DFT results

Crystal; Symmetry; System; Theory; Median free path of the heat carriers [nm]; Median speed of heat-carrying phonons [km s⁻¹]; Median heat-carrier lifetime [ps]
BaAgScSe3; P21/m, monoclinic; at 300 K; r2SCAN+rVV10; 37; 2.1; 17
Cs2Ag2TiS4; P42/mcm, tetragonal; at 300 K; r2SCAN+rVV10; 19; 1.6; 13
M-yttrium tantalate; -; at 300 K; r2SCAN; 22; 2.9; 6.8
MnIn4SnS8; R3m, rhombohedral; at 600 K; r2SCAN; 24; 2.2; 9.8
BaMn(SeO4)2; R-3, rhombohedral; at 600 K; r2SCAN+U; 4.2; 2.1; 1.6
Ba2PtH6; Cmce, orthorhombic; at 300 K; r2SCAN; 15; 1.5; 11
Rb2PtS2; Immm; at 600 K; r2SCAN+rVV10; 10; 2.2; 4.8
Ca3TeO6 (calcium orthotellurate); R-3, rhombohedral; at 300 K; r2SCAN; 26; 3.6; 7.0
Cs2V4O9; P42/m, tetragonal; at 300 K; r2SCAN+U; 3.2; 1.8; 2.3
Sr2TeSe; R-3m, rhombohedral; at 600 K; r2SCAN+rVV10; 13; 1.9; 6.0
columbite-type zinc metavanadate; -; at 600 K; r2SCAN; 5.2; 3.3; 1.4
orthorhombic chromium vanadate; Cmcm, orthorhombic; at 300 K; r2SCAN+U; 77; 3.7; 18
K2BeO2; P21/c, monoclinic; at 300 K; r2SCAN; 3.6; 2.2; 1.6
Y2Ti2O7 (yttrium dititanate); C2/m, monoclinic; at 300 K; r2SCAN; 17; 3.3; 4.5
GeP2Se6; R3, rhombohedral; at 600 K; r2SCAN+rVV10; 24; 2.0; 9.3
Sr3In2Ge3O12; Ia-3d; at 300 K; r2SCAN; 73; 3.0; 16